Simulation summary

Compound, Space group, observed, Functional, Remark, Result
MnNi3Al2, P-3m1, -, r²SCAN, -, density 6.64 g/cm³
Mg5Au2, Ibam, -, r²SCAN, -, density 6.29 g/cm³; energy above competing phases 14 meV/atom; cohesive energy 2.65 eV/atom; states at Fermi level 0.35 per eV per atom
Al0.58Si0.35Ba0.07O1.64 glass, -, -, r2SCAN+rVV10, a learned potential made the glass, density 2.99 g/cm³
In0.64Zn0.36Ox glass, -, -, r2SCAN+rVV10, a learned potential made the glass, density 6.55 g/cm³
AlV2O4, Imma, -, r2SCAN+U, -, density 4.63 g/cm³; energy above competing phases 176 meV/atom
Ag0.1Ge0.17Se0.45S0.28 glass, -, -, r2SCAN+rVV10, a learned potential made the glass, density 4.21 g/cm³
stibiopalladinite (Pd5Sb2), -, "Pd5Sb2 (stibiopalladinite, P63cm): density 10.8 g/cm³ (calculated from X-ray cell)", r²SCAN, -, density 10.8 g/cm³
NdRuGe, P4/nmm, -, r²SCAN, -, density 8.30 g/cm³; energy above competing phases -32 meV/atom; states at Fermi level 0.79 per eV per atom
Ge4Te3S, P2/c, -, r2SCAN+rVV10, -, density 5.70 g/cm³
BPH6, R3, -, r2SCAN+rVV10, -, density 1.05 g/cm³; energy above competing phases 36 meV/atom; cohesive energy 3.08 eV/atom
Fe9Si, R-3m, "Fe0.9Si0.1 (disordered bcc solid solution, Im-3m): density 7.55 g/cm³ (298 K, approximate value)", r²SCAN, -, density 7.66 g/cm³; energy above competing phases 4 meV/atom; cohesive energy 4.77 eV/atom; states at Fermi level 0.52 per eV per atom
Al0.46Si0.34La0.2O1.67 glass, -, -, a learned potential, -, density 3.474 g/cm³; number density 73.064 atoms/nm³; mean coordination of the cations 4.756